Simulation summary

1. rhombohedral ScZn3GaSe6 (R3m): rVV10 unit cell volume (hexagonal axes, Z = 3) 810.6 Å³, volume per atom 24.56 Å³
2. rhombohedral CeThN2 (R-3m): r²SCAN unit cell volume (hexagonal axes, Z = 3) 205.0 Å³
3. triclinic MgZn5Ti12O30 (P1): r²SCAN unit cell volume 549.6 Å³, number of formula units Z 1
4. triclinic Ag2CdSiS2Se2 (P1): HSE06 unit cell volume 192.6 Å³, number of formula units Z 1
5. TlPbI3 (I4/mcm): PET-OMat-S (machine-learned potential) unit cell volume (20 atoms) 949.6 Å³
6. cubic TiCuAl2 (Fm-3m): r²SCAN+D3(BJ)-ATM unit cell volume (16 atoms) 229.7 Å³, volume per atom 14.35 Å³
7. In5P4As (R3m): GFN1-xTB (tight binding) unit cell volume (hexagonal axes) 806.0 Å³, number of formula units Z 3, volume per atom 26.87 Å³
8. HfTiSi (P4/nmm): PBEsol unit cell volume 100.4 Å³, number of formula units Z 2